First-principles data

At the PET-OMat-S (machine-learned potential) level, GaCo2Ge (Fm-3m) shows a unit cell volume (Z = 4) of 195.5 Å³.